Computed values

formula & space group & case & functional & result \\
\hline
Li$_{6}$I$_{5}$Br & C2/m & - & r2SCAN+rVV10 & valence-band separation E$_{v1}$ − E$_{v2}$ 0.00 eV \\
CsSm2Ag3Te5 & Cmcm & - & r2SCAN+rVV10 shifted to the HSE06 gap & refractive index along the a axis at 589 nm 3.68; refractive index along the b axis at 589 nm 3.56; index of refraction along c at a wavelength of 589 nm 3.76 \\
CeCu2Sn2 & P4/nmm & - & DFT-r2SCAN & occupation n_5s per Sn atom 1.4; centroid of the occupied Sn 5s PDOS (E$_{F}$ = 0) -7.67 eV; occupation n_5p per Sn atom 3.0; centroid of the occupied Sn 5p PDOS (E$_{F}$ = 0) -2.92 eV \\
Cu$_{3}$MgFe$_{2}$O$_{8}$ & R$\bar{3}$m & - & r2SCAN+U & imaginary part of the dielectric constant due to interband transitions at 3 eV 5.4; imaginary part of the dielectric constant due to interband transitions at 5 eV 3.3 \\
MgZn$_{5}$Y$_{4}$Mn$_{2}$ & I4mm & - & DFT-HSE06 & density of states within about 0.4 eV of the Fermi energy 0.444 states/eV per atom; degree of spin polarisation around E$_{F}$ -24.99 %; highest spin magnetic moment among all atomic sites 4.510 μ_B \\
Rh$_{5}$Ir$_{6}$Cu & Immm & - & DFT-r2SCAN & Drude plasma frequency 4.59 eV; RMS Fermi velocity 3.05 ×10⁵ m/s; resistivity–mean free path product (ρλ) 8.02 ×10⁻¹⁶ Ω m²; min. plasma freq. 4.16 eV; plasma frequency along the direction where it is highest 4.80 eV; product of bulk resistivity and mean free path (ρ$_{0λ}$) along the optimal axis 7.50 ×10⁻¹⁶ Ω m² \\
LiAlSi$_{4}$O$_{10}$ petalite & - & - & DFT-r2SCAN & elastic constant C$_{11}$ 180 GPa; elastic constant C$_{12}$ 5.2 GPa; elastic constant C$_{13}$ 56.4 GPa; elastic constant C$_{22}$ 92.8 GPa; elastic constant C$_{23}$ 2.6 GPa; elastic constant C$_{33}$ 133 GPa \\
Sr$_{2}$TaNbN$_{2}$O$_{4}$ & P4cc & at p = 7.5 GPa & r2SCAN+rVV10 & conduction-band effective mass 0.55 m0 \\
Sr$_{4}$CoMn$_{2}$O$_{9}$ & P1 & - & r2SCAN+U and HSE06 & largest ω$_{LO}$ among the polar modes 725 cm⁻¹ \\
Sr$_{2}$MgUS$_{5}$ & Cmc2$_{1}$ & - & DFT-r2SCAN & site-resolved magnetic moment (U) 1.90 μ_B \\
(101)-oriented Hf$_{3}$Si$_{2}$ surface & P4/mbm & film thickness 6.4 Å & GAM & workfunction 3.62 eV \\
Fe5Ni & Cmmm & (110) surface & DFT-r2SCAN & workfunction 3.81 eV \\